DFT results

tetragonal LaPtCuSi₂ (space group #119) by DFT (r2SCAN) => field gradient's asymmetry (La) 0.00, field gradient Vzz (Si) 1.74 ×10²¹ V/m², field gradient's asymmetry (Si) 0.19
tetragonal Rb₂MgCrF₆ (space group #139) by r2SCAN+U => field gradient's asymmetry (Cr) 0.00
triclinic RbK₆NaO (space group #1) by DFT (r2SCAN) => field gradient's asymmetry (O) 0.66, quadrupole coupling size (O) 0.051 MHz, highest NQR line (O) 0.014 MHz
tetragonal Sc₂NiAg (space group #123) by DFT (r2SCAN) => field gradient's asymmetry (Ag) 0.00